DFT results

- ThBi<sub>2</sub> [No. 129]: PET-OMat, quasi-harmonic to first order, at constant pressure, on a structure that the potential relaxed and DFT didn't heat capacity at constant pressure at 300 K by a learned potential 75.0 J/(mol K)
- Rh5Zn2SiB2 [P4/mbm]: a learned potential, quasi-harmonic to first order, at constant pressure, on a structure that the potential relaxed and DFT didn't heat capacity at constant pressure at 300 K by a learned potential 222 J/(mol K)
- Nb<sub>4</sub>SnB<sub>2</sub>S [No. 187]: PET-OMat, quasi-harmonic to first order, at constant pressure (on a structure that the potential relaxed and DFT didn't) heat capacity at constant pressure at 300 K by a learned potential 165.6 J/(mol K)
- Ni<sub>3</sub>ZnN [No. 221]: PET-OMAD, quasi-harmonic to first order, at constant pressure (on a structure that the potential relaxed and DFT didn't) heat capacity at constant pressure at 300 K by a learned potential 108.0 J/(mol K)
- ScNiCu<sub>3</sub>Ag [No. 160]: PET-OMat, quasi-harmonic to first order, at constant pressure (on a structure that the potential relaxed and DFT didn't) heat capacity at constant pressure at 300 K by a learned potential 145.8 J/(mol K)
- Mg<sub>2</sub>Ir<sub>4</sub>PdSiB<sub>2</sub> [No. 127]: a learned potential, quasi-harmonic to first order, at constant pressure, on a structure that the potential relaxed and DFT didn't heat capacity at constant pressure at 300 K by a learned potential 219 J/(mol K)
- MgTi<sub>2</sub>O<sub>5</sub> [No. 63]: PET-OMat, quasi-harmonic to first order, at constant pressure, on a structure that the potential relaxed and DFT didn't heat capacity at constant pressure at 300 K by a learned potential 152.8 J/(mol K); vs experiment: heat capacity 147 J/(mol K) (298.15 K)
- CuF<sub>2</sub> [No. 61]: a learned potential, quasi-harmonic to first order, at constant pressure, on a structure that the potential relaxed and DFT didn't heat capacity at constant pressure at 300 K by a learned potential 64.2 J/(mol K); vs experiment: CuF2 (P21/c): heat capacity 65.55 J/(mol K) (298 K)
- LiY2Pd2 [P4/mbm]: a learned potential, quasi-harmonic to first order, at constant pressure, on a structure that the potential relaxed and DFT didn't heat capacity at constant pressure at 300 K by a learned potential 120.5 J/(mol K)
- NaFe<sub>2</sub>F<sub>6</sub> [No. 149]: a learned potential, quasi-harmonic to first order, at constant pressure, on a structure that the potential relaxed and DFT didn't heat capacity at constant pressure at 300 K by a learned potential 196.2 J/(mol K)
- MgRh5Hg2B2 [P4/mbm]: a learned potential, quasi-harmonic to first order, at constant pressure, on a structure that the potential relaxed and DFT didn't heat capacity at constant pressure at 300 K by a learned potential 229 J/(mol K)
- LiNi<sub>3</sub>Ge [No. 160]: PET-OMat, quasi-harmonic to first order, at constant pressure (on a structure that the potential relaxed and DFT didn't) heat capacity at constant pressure at 300 K by a learned potential 114.5 J/(mol K)
- PrBr3 [P63/m]: PET-OMat, quasi-harmonic to first order, at constant pressure (on a structure that the potential relaxed and DFT didn't) heat capacity at constant pressure at 300 K by a learned potential 101.2 J/(mol K); vs experiment: heat capacity 101.7 J/(mol K) (298.15 K)
- PaNi2 [Fd-3m]: PET-OMat, quasi-harmonic to first order, at constant pressure, on a structure that the potential relaxed and DFT didn't heat capacity at constant pressure at 300 K by a learned potential 74.4 J/(mol K)
- CaCuZn [No. 189]: PET-OMAD, quasi-harmonic to first order, at constant pressure, on a structure that the potential relaxed and DFT didn't heat capacity at constant pressure at 300 K by a learned potential 73.5 J/(mol K)
- Na<sub>2</sub>Sr<sub>2</sub>PbO<sub>5</sub> [No. 2]: a learned potential, quasi-harmonic to first order, at constant pressure, on a structure that the potential relaxed and DFT didn't heat capacity at constant pressure at 300 K by a learned potential 218 J/(mol K)